Computed values

| crystal | symmetry | case | functional | result |
|---|---|---|---|---|
| IrCu3 | P63/mmc | - | HSE06 | volume 12.5 Å³/atom |
| Y3MnNi8 | R3m | - | r²SCAN | net moment 0.45 μB/atom |
| orthorhombic Ge5 La2 Rh3 | Ibam | - | r²SCAN | bulk modulus 126 GPa |
| Rb3Mn2InCl9 | P-3m1 | - | r²SCAN+U+rVV10 | nearest neighbours (Mn–Cl) 2.50 Å; nearest neighbours (In–Cl) 2.68 Å; nearest neighbours (Rb–Cl) 3.61 Å |
| orthorhombic Ag1 S1 Sc1 Se2 Sr1 | Cmcm | - | r²SCAN+SOC | valence split off energy 0.19 eV; valence spin splitting 0.00 meV; valence spin splitting coefficient α 0.00 eV Å; conduction spin splitting 0.00 meV; conduction spin splitting coefficient α 0.00 eV Å |
| orthorhombic K1 Mo1 N4 Rb1 Ti1 (010) | Pca2_1 | - | r²SCAN | surface energy 1.19 J/m2 |
| tetragonal Ba2 Ca1 Se1 | P4/nmm | - | r²SCAN | density 3.61 g/cm³; energy above competing phases 84 meV/atom; cohesive energy 3.28 eV/atom; states at Fermi level 0.50 per eV per atom |
| tetragonal Ir1 Ni2 Zr5 | I4/mcm | - | r²SCAN | width of hyperbolic range 0.00 eV; mean interband ε2 from 800 to 2500 nm 56 |
| antifluorite Rb2O | Fm-3m | (331) surface | r²SCAN | surface energy 0.26 J/m2 |
| Rb3VO(CO3)(O2)2 | Cm | - | r²SCAN | largest Pockels coefficient 5.77 pm/V; largest n3r 24.0 pm/V; largest n3r over the permittivity along the field 3.19 pm/V |
| cubic Ag1 C1 Ti3 | Pm-3m | - | r²SCAN | wavelength (dip in reflectance) 470 nm; reflectance (dip in reflectance) 48 % |
| monoclinic Ag3 Au1 In2 La2 Mg2 | C2 | - | GGA-PBEsol | volume 23.1 Å³/atom |
| monoclinic Cd1 Na2 O6 Rh2 | C2/m | - | r²SCAN | mean spins with what they induce (Rh) 1 μB |
| garnet-type Co3Al2Si3O12 | - | - | r²SCAN+U | energy of formation -2.64 eV/atom |
| MnTaS4 | P2/m | - | r²SCAN+rVV10 | states at the Fermi level 0.29 per eV per atom |
| tetragonal As2 Sc1 Zr1 | I4_1/amd | - | r²SCAN | nearest neighbours (Sc–As) 2.72 Å; nearest neighbours (Zr–As) 2.73 Å |